First-principles data

crystal & symmetry & theory & result \\
\hline
tetragonal Ba2Ag3ZnGa4 intermetallic & P-4m2, #115 & r2SCAN & electrons per atom (filled shells, Ba 5p) 6.0; band centre from the Fermi level (filled shells, Ba 5p) -13.51 eV; electrons per atom (filled shells, Ag 4d) 9.7; band centre from the Fermi level (filled shells, Ag 4d) -5.14 eV; electrons per atom (filled shells, Zn 3d) 10; band centre from the Fermi level (filled shells, Zn 3d) -7.30 eV \\
orthorhombic Ca5YPt6 intermetallic & Cmmm, #65 & r2SCAN & electrons per atom (filled shells, Y 4d) 2.1; band centre from the Fermi level (filled shells, Y 4d) -3.17 eV; electrons per atom (filled shells, Pt 5d) 9.4; band centre from the Fermi level (filled shells, Pt 5d) -2.82 eV \\
Ba2CaMg & Imm2 & r2SCAN & electrons per atom (filled shells, Ba 5p) 6.0; band centre from the Fermi level (filled shells, Ba 5p) -14.50 eV \\
rhombohedral lithium protactinium oxide (Li6PaO6) & R-3m, #166 & r2SCAN & electrons per atom (filled shells, Pa 6d) 1.7; band centre from the Fermi level (filled shells, Pa 6d) -2.89 eV; electrons per atom (filled shells, Pa 5f) 1.6; band centre from the Fermi level (filled shells, Pa 5f) -1.56 eV; electrons per atom (filled shells, O 2p) 5.0; band centre from the Fermi level (filled shells, O 2p) -1.74 eV \\
monoclinic cesium potassium tungsten sulfide (CsKWS4) & P21/m, #11 & r2SCAN+rVV10 & electrons per atom (filled shells, Cs 5p) 6.0; band centre from the valence band top (filled shells, Cs 5p) -7.29 eV; electrons per atom (filled shells, K 3p) 6.0; band centre from the valence band top (filled shells, K 3p) -12.78 eV; electrons per atom (filled shells, W 5d) 4.6; electrons per atom (filled shells, S 3p) 4.7 \\
C3H11NO7P2Zn & P-1 & r2SCAN+rVV10 & electrons per atom (filled shells, N 2p) 3.0; band centre from the valence band top (filled shells, N 2p) -6.12 eV; electrons per atom (filled shells, H 1s) 0.6; band centre from the valence band top (filled shells, H 1s) -5.23 eV; electrons per atom (filled shells, Zn 3d) 9.9; band centre from the valence band top (filled shells, Zn 3d) -3.73 eV \\
monoclinic Mg8NiIr2 intermetallic & C2/m, #12 & r2SCAN & electrons per atom (filled shells, Ni 3d) 9.2; band centre from the Fermi level (filled shells, Ni 3d) -1.47 eV; electrons per atom (filled shells, Ir 5d) 8.8; band centre from the Fermi level (filled shells, Ir 5d) -2.24 eV \\
tetragonal NH4BC4N4 & I41/a, #88 & r2SCAN+rVV10 & electrons per atom (filled shells, N 2p) 3.7; band centre from the valence band top (filled shells, N 2p) -1.76 eV \\